First-principles data

r2SCAN run on LaPtBiO6 (lanthanum platinum bismuth oxide) (space group P312) finished: conventional cell volume (9 atoms) = 131.7 Å³
MACE-MPA-0 (machine-learned potential) run on CdHg3STe3 (space group Amm2) finished: conventional cell volume = 547.8 Å³, number of formula units Z = 2, volume per atom = 34.24 Å³
PBEsol run on BaLa2Ca3 (space group P4/mmm) finished: conventional cell volume = 247.7 Å³, number of atoms in the cell = 6, volume per atom = 41.29 Å³
r2SCAN run on Rb2HAsO4·6H2O (space group Cc) finished: conventional cell volume (104 atoms) = 1149 Å³
r2SCAN run on Y4InN3 (yttrium indium nitride) (space group P6_3/mmc) finished: conventional cell volume (16 atoms) = 285.9 Å³
CAM-B3LYP run on gallium sesquisulfide (Ga2S3) (space group R-3c) finished: conventional cell volume (hexagonal axes) = 548.2 Å³, number of atoms in the cell = 30, volume per atom = 18.27 Å³
MACE-MPA-0 (machine-learned potential) run on IrCo3Si2 (iridium cobalt silicide) (space group Pmc2_1) finished: conventional cell volume = 139.6 Å³, number of atoms in the cell = 12, volume per atom = 11.63 Å³
r2SCAN run on Ca3Cu4Si (calcium copper silicide) (space group Cmcm) finished: conventional cell volume = 627.5 Å³, number of atoms in the cell = 32
GFN1-xTB (tight binding) run on silicon carbide (SiC) (space group P6_3/mmc) finished: conventional cell volume (4 atoms) = 38.25 Å³
r2SCAN run on KB2AsO6 (space group R-3) finished: conventional cell volume (hexagonal axes) = 344.2 Å³, number of atoms in the cell = 30
r2SCAN run on Li2BN2 (space group Immm) finished: conventional cell volume (10 atoms) = 115.5 Å³, volume per atom = 11.55 Å³
r2SCAN run on RbPd4S2 (rubidium palladium sulfide) (space group P4_2/mnm) finished: conventional cell volume (Z = 2) = 257.5 Å³